DFT results

defect chalcopyrite HgGa2Te4
functional: r2SCAN meta-GGA
volume of the conventional unit cell: 457.8 Å³
number of atoms in the cell: 14

Lu4Pd3PtP4 in Fmm2
functional: r2SCAN meta-GGA
volume of the conventional unit cell (Z = 4): 865.9 Å³

PX-phase PbTiO3
functional: HSE06 hybrid DFT
volume of the conventional unit cell (40 atoms): 591.6 Å³

Mg2RhAl in F-43m, no. 216
functional: r2SCAN meta-GGA
volume of the conventional unit cell (16 atoms): 253.0 Å³

Pb2S3 in P2_1/c, no. 14
functional: r2SCAN meta-GGA
volume of the conventional unit cell (Z = 4): 518.8 Å³

ordered Pb2CdSe2.5Te0.5 in P-3m1, no. 164
functional: r2SCAN meta-GGA
volume of the conventional unit cell: 336.6 Å³
number of atoms in the cell: 12

CaAg2 in P6/mmm, no. 191
functional: PBEsol+D3(BJ)
remark: doubtful: it relaxed to a cell whose proportions differ from the given one's by over 8%
volume of the conventional unit cell (Z = 1): 61.79 Å³
volume per atom: 20.60 Å³

MgSiF6 in Fm-3m, no. 225
functional: GGA-PBEsol
volume of the conventional unit cell: 395.1 Å³
number of formula units Z: 4